{"compound": "Ba2Pd3In intermetallic", "space_group": "R-3m, #166", "method": "r2SCAN", "Pd NQCC (absolute value) [MHz]": 131, "maximum palladium nuclear quadrupole resonance (NQR) frequency [MHz]": 38.0, "principal EFG component Vzz at the In site [×10²¹ V/m²]": -4.31, "ηQ(In)": 0.00, "In NQCC (absolute value) [MHz]": 80.5, "maximum indium nuclear quadrupole resonance (NQR) frequency [MHz]": 13.4}
{"compound": "RbCaMnI5 (rubidium calcium manganese iodide)", "space_group": "C2/c, #15", "method": "r²SCAN+U+rVV10", "Ca NQCC (absolute value) [MHz]": 2.14, "maximum calcium nuclear quadrupole resonance (NQR) frequency [MHz]": 0.456, "principal EFG component Vzz at the Mn site [×10²¹ V/m²]": -1.41, "ηQ(Mn)": 0.20, "Mn NQCC (absolute value) [MHz]": 11.2, "maximum manganese nuclear quadrupole resonance (NQR) frequency [MHz]": 3.34}
{"compound": "MgPd2Ag2 intermetallic", "space_group": "C2/m, #12", "method": "r2SCAN", "Pd NQCC (absolute value) [MHz]": 45.7, "maximum palladium nuclear quadrupole resonance (NQR) frequency [MHz]": 12.2, "principal EFG component Vzz at the Ag site [×10²¹ V/m²]": -1.24, "ηQ(Ag)": 0.32}
{"compound": "Cs2Cu3HfF12 (cesium copper hafnium fluoride)", "space_group": "R-3m, #166", "method": "r²SCAN+U", "Cu NQCC (absolute value) [MHz]": 119, "maximum copper nuclear quadrupole resonance (NQR) frequency [MHz]": 59.6, "principal EFG component Vzz at the Hf site [×10²¹ V/m²]": 7.42, "ηQ(Hf)": 0.02, "Hf NQCC (absolute value) [MHz]": 604, "maximum hafnium nuclear quadrupole resonance (NQR) frequency [MHz]": 129}
{"compound": "Y3Mg3CuGa2 intermetallic", "space_group": "P-62m, #189", "method": "r2SCAN", "Ga NQCC (absolute value) [MHz]": 18.2, "maximum gallium nuclear quadrupole resonance (NQR) frequency [MHz]": 9.08}
{"compound": "CsRb2CaBr5 (cesium rubidium calcium bromide)", "space_group": "Immm, #71", "method": "r²SCAN+rVV10", "Rb NQCC (absolute value) [MHz]": 8.74, "maximum rubidium nuclear quadrupole resonance (NQR) frequency [MHz]": 4.39, "principal EFG component Vzz at the Ca site [×10²¹ V/m²]": 0.56, "ηQ(Ca)": 0.61, "Ca NQCC (absolute value) [MHz]": 0.557, "maximum calcium nuclear quadrupole resonance (NQR) frequency [MHz]": 0.115}
{"compound": "CaCu2In intermetallic", "space_group": "Pnma, #62", "method": "r2SCAN", "Cu NQCC (absolute value) [MHz]": 24.1, "maximum copper nuclear quadrupole resonance (NQR) frequency [MHz]": 13.2, "principal EFG component Vzz at the In site [×10²¹ V/m²]": 14.5, "ηQ(In)": 0.17, "In NQCC (absolute value) [MHz]": 271, "maximum indium nuclear quadrupole resonance (NQR) frequency [MHz]": 45.1}
{"compound": "Cs2CaHgSb2 (cesium calcium mercury antimonide)", "space_group": "Ibam, #72", "method": "r²SCAN+rVV10", "Ca NQCC (absolute value) [MHz]": 1.89, "maximum calcium nuclear quadrupole resonance (NQR) frequency [MHz]": 0.378, "principal EFG component Vzz at the Sb site [×10²¹ V/m²]": -25.7, "ηQ(Sb)": 0.37, "Sb NQCC (absolute value) [MHz]": 338, "maximum antimony nuclear quadrupole resonance (NQR) frequency [MHz]": 98.7}